Simulation summary

When Sr2AuAsO6 in C2/m is calculated with PBEsol, the unit cell volume is 263.2 Å³ and the number of atoms in the cell is 20.
When RaPd2P2 in I4/mmm is calculated with r2SCAN, the unit cell volume is 440.0 Å³ and the number of atoms in the cell is 20.